Calculated properties

| Formula | Space group | Theory | Result |
|---|---|---|---|
| Pd3S4 | Fd-3m | DFT-r2SCAN | average Bader charge of Pd 0.48 e; average Bader charge of S -0.36 e |
| Cs2K3CuAs2 | P63/mmc, hexagonal | r²SCAN+rVV10 | average Bader charge of Cs 0.63 e; average Bader charge of K 0.73 e; average Bader charge of Cu -0.33 e; average Bader charge of As -1.56 e |
| Ta3Fe5B2 | P4/mbm, tetragonal | DFT-r2SCAN | average Bader charge of Ta 1.20 e; average Bader charge of Fe -0.42 e; average Bader charge of B -0.75 e |
| Tl2CoCr2Se6 | C2/m, monoclinic | DFT-r2SCAN | average Bader charge of Tl 0.60 e; average Bader charge of Co 0.65 e; average Bader charge of Cr 1.24 e; average Bader charge of Se -0.72 e |
| La2MgPd4Sn3 | P-4m2, tetragonal | DFT-r2SCAN | average Bader charge of La 1.58 e; average Bader charge of Mg 1.49 e; average Bader charge of Pd -1.16 e; average Bader charge of Sn -0.01 e |
| Ag3Cl4F | Cc, monoclinic | r²SCAN+rVV10 | average Bader charge of Ag 0.84 e; average Bader charge of Cl -0.46 e; average Bader charge of F -0.68 e |
| CuMnAsO6 | P-31c, trigonal | r²SCAN+U | average Bader charge of Cu 1.49 e; average Bader charge of Mn 2.03 e; average Bader charge of As 2.89 e; average Bader charge of O -1.07 e |
| Sr3Zn3Al2 | Cmcm | DFT-r2SCAN | average Bader charge of Sr 1.27 e; average Bader charge of Zn -1.13 e; average Bader charge of Al -0.21 e |
| La3Ag2Au | Cmmm, orthorhombic | DFT-r2SCAN | average Bader charge of La 1.37 e; average Bader charge of Ag -1.22 e; average Bader charge of Au -1.68 e |
| SrMg5Au2 | Immm, orthorhombic | DFT-r2SCAN | average Bader charge of Sr 1.38 e; average Bader charge of Mg 1.15 e; average Bader charge of Au -3.57 e |
| LaMn4Si2 | P42/mnm | DFT-r2SCAN | average Bader charge of La 1.42 e; average Bader charge of Mn 0.27 e; average Bader charge of Si -1.25 e |
| Zr2Nb2Pt | I4/mmm, tetragonal | DFT-r2SCAN | average Bader charge of Zr 1.22 e; average Bader charge of Nb -0.30 e; average Bader charge of Pt -1.84 e |
| HfTiMnIr | F-43m, cubic | DFT-r2SCAN | average Bader charge of Hf 1.54 e; average Bader charge of Ti 1.44 e; average Bader charge of Mn -0.52 e; average Bader charge of Ir -2.46 e |
| TiPtCuGa | F-43m, cubic | DFT-r2SCAN | average Bader charge of Ti 1.50 e; average Bader charge of Pt -1.63 e; average Bader charge of Cu -0.19 e; average Bader charge of Ga 0.33 e |
| EuNp(PO4)2 | P-1, triclinic | r²SCAN+U | average Bader charge of Eu 2.05 e; average Bader charge of Np 2.52 e; average Bader charge of P 3.88 e; average Bader charge of O -1.54 e |
| Cs3LiPu2Br9 | P-3m1, trigonal | r²SCAN+U | average Bader charge of Cs 0.88 e; average Bader charge of Li 0.92 e; average Bader charge of Pu 1.72 e; average Bader charge of Br -0.78 e |